{"formula": "RbCuMnS2", "sg": "I-4m2, #119", "xc": "DFT-r2SCAN", "net magnetic moment [μB per formula unit]": 0.00}
{"formula": "dolomite-type LuCr(BO3)2", "xc": "r2SCAN+U", "remark": "the magnetic order is undecided", "net magnetic moment [μB per formula unit]": 3.0}
{"formula": "CrPt5", "sg": "P-62m, #189", "xc": "DFT-PBEsol", "remark": "not the ground state", "net magnetic moment [μB per formula unit]": 2.39}
{"formula": "Li4NH (lithium nitride hydride)", "sg": "I41/a, #88", "xc": "DFT-r2SCAN", "net magnetic moment [μB per formula unit]": 0.00}
{"formula": "Ba2Mn7F18", "sg": "P-1", "xc": "PBE+U", "remark": "another spin order may be lower", "net magnetic moment [μB per formula unit]": 5.00}
{"formula": "La2IrO4", "sg": "I4/mmm, #139", "xc": "DFT-r2SCAN", "remark": "the magnetic order is undecided", "net magnetic moment [μB per formula unit]": 1.00}
{"formula": "Li5IO6", "sg": "C2/m", "xc": "DFT-r2SCAN", "net magnetic moment [μB per formula unit]": 0.00}
{"formula": "Sc2TiO5", "sg": "Pnma", "xc": "DFT-r2SCAN", "net magnetic moment [μB per formula unit]": 0.00}